{"compound": "Ag1 Fe1 Se2", "space_group": "P-4m2", "method": "DFT (r2SCAN)", "cell volume [Å³]": 96.08, "number of atoms in the cell": 4}
{"compound": "Y6AlSb2", "space_group": "P-62m", "method": "r2SCAN+rVV10", "cell volume [Å³]": 253.4, "number of formula units Z": 1, "volume per atom [Å³]": 28.16}
{"compound": "Al5 In1 N6", "space_group": "Cm", "method": "DFT (r2SCAN)", "cell volume (Z = 2) [Å³]": 268.2, "volume per atom [Å³]": 11.17}
{"compound": "Bi1 S2 Tl1", "space_group": "R-3m", "method": "WC", "cell volume (hexagonal axes) [Å³]": 312.6, "number of formula units Z": 3}
{"compound": "F2 Hg1 Mn1", "space_group": "R-3m", "method": "r2SCAN+U+rVV10", "cell volume (hexagonal axes, Z = 3) [Å³]": 230.3}
{"compound": "Ge1 Si1 V1 Zr1", "space_group": "Pmm2", "method": "DFT (PBEsol)", "cell volume [Å³]": 63.77, "number of atoms in the cell": 4}
{"compound": "SrPdCd4", "space_group": "F-43m", "method": "SevenNet-0 (machine-learned potential)", "cell volume [Å³]": 572.9, "number of formula units Z": 4, "volume per atom [Å³]": 23.87}
{"compound": "Ag1 Cl6 Cs1 In1 Rb1", "space_group": "F-43m", "method": "revPBE", "cell volume (40 atoms) [Å³]": 1279}
{"compound": "Au1 Ca1 Sr1 Zn1", "space_group": "Amm2", "method": "DFT (r2SCAN)", "cell volume (8 atoms) [Å³]": 224.6}
{"compound": "Cu4 Ga1 Zn5", "space_group": "C2/m", "method": "DFT (r2SCAN)", "cell volume [Å³]": 274.2, "number of formula units Z": 2}
{"compound": "monoclinic Li2CO3", "method": "DFT (PBEsol)", "cell volume [Å³]": 232.8, "number of atoms in the cell": 24, "volume per atom [Å³]": 9.701}
{"compound": "Ga1 Hf2 Ni4 Zn1", "space_group": "P-3m1", "method": "DFT (r2SCAN)", "cell volume (Z = 1) [Å³]": 112.2}
{"compound": "In1 La6 Pd2", "space_group": "Immm", "method": "DFT (r2SCAN)", "cell volume [Å³]": 1139, "number of formula units Z": 4}
{"compound": "Cu2 In1 Na1 Se4 Ti1", "space_group": "P-42m", "method": "DFT (r2SCAN)", "cell volume (9 atoms) [Å³]": 239.5, "volume per atom [Å³]": 26.61}
{"compound": "Ag4 Cu3", "space_group": "I4/mmm", "method": "PET-MAD-S 1.6 (machine-learned potential)", "cell volume (14 atoms) [Å³]": 207.7, "volume per atom [Å³]": 14.83}
{"compound": "MoPt5", "space_group": "P-62m", "method": "DFT (PBEsol)", "cell volume [Å³]": 90.03, "number of formula units Z": 1}
{"compound": "Mo1 Ru9 Ti2", "space_group": "P-3m1", "method": "hybrid DFT (HSE06)", "cell volume [Å³]": 165.0, "number of atoms in the cell": 12}
{"compound": "GaAlSi2Se2", "space_group": "P-3m1", "method": "r2SCAN+D4", "cell volume (12 atoms) [Å³]": 280.1, "volume per atom [Å³]": 23.34}
{"compound": "CdGeN2", "space_group": "R3m", "method": "PET-OMAD-S (machine-learned potential)", "cell volume (hexagonal axes, Z = 3) [Å³]": 161.0}
{"compound": "Ir", "method": "GFN1-xTB (tight binding)", "cell volume (4 atoms) [Å³]": 60.94}
{"compound": "alpha-Ta2C", "space_group": "P-3m1", "method": "DFT (r2SCAN)", "cell volume (Z = 1) [Å³]": 41.42, "volume per atom [Å³]": 13.81}
{"compound": "InAlP2", "space_group": "P3m1", "method": "GFN1-xTB (tight binding)", "cell volume [Å³]": 95.25, "number of formula units Z": 1, "volume per atom [Å³]": 23.81}
{"compound": "Al2 Se1 Te1", "space_group": "P-6m2", "method": "MACE-MPA-0+D3(BJ) (machine-learned potential)", "cell volume [Å³]": 218.9, "number of formula units Z": 2, "volume per atom [Å³]": 27.37}
{"compound": "As3 S1 Sc4", "space_group": "R-3m", "method": "r2SCAN+rVV10", "cell volume (hexagonal axes) [Å³]": 471.4, "number of formula units Z": 3}
{"compound": "Al4 Ti1 Y1", "space_group": "F-43m", "method": "MACE-MPA-0 (machine-learned potential)", "cell volume [Å³]": 433.3, "number of atoms in the cell": 24}
{"compound": "Cd1 Cl1 O2 Tl1", "space_group": "R-3m", "method": "r2SCAN+rVV10", "cell volume (hexagonal axes, Z = 6) [Å³]": 543.9}
{"compound": "Ag1 Cu1", "space_group": "P4/nmm", "method": "MS0", "remark": "doubtful: it relaxed to a cell whose proportions differ from the given one's by over 8%", "cell volume (4 atoms) [Å³]": 56.34}
{"compound": "Se3 Si1 Zn1", "space_group": "R3c", "method": "MACE-MPA-0 (machine-learned potential)", "cell volume (hexagonal axes, 30 atoms) [Å³]": 639.9}
{"compound": "Al1 Co1 Nb1", "space_group": "Pnma", "method": "DFT (r2SCAN)", "cell volume [Å³]": 338.2, "number of formula units Z": 8, "volume per atom [Å³]": 14.09}
{"compound": "PdPt2Bi2", "space_group": "R-3m", "method": "hybrid DFT (HSE06)", "cell volume (hexagonal axes, Z = 3) [Å³]": 317.6}
{"compound": "Au7 Cu2", "space_group": "C2/m", "method": "MACE-MPA-0 (machine-learned potential)", "cell volume (18 atoms) [Å³]": 303.8}
{"compound": "Al2 Ni5 Pt1", "space_group": "R-3m", "method": "PET-OMat-S (machine-learned potential)", "cell volume (hexagonal axes, 24 atoms) [Å³]": 288.7, "volume per atom [Å³]": 12.03}